Q: What does DFT (PBEsol) give for TiRuRhAl (P4mm)?
A: The S(298.15 K) is 102.20 J/(mol K).

Q: What does r2SCAN+rVV10, harmonic give for BaSb (C2/m)?
A: The upper-to-lower edge frequency ratio of the lowest phonon band gap (r2SCAN, 1 if no gap) is 1.38, the ZPVE (r²SCAN) is 15.7 meV/atom and the harmonic vibrational entropy at 298 K from r2SCAN is 98.6 J/(mol K).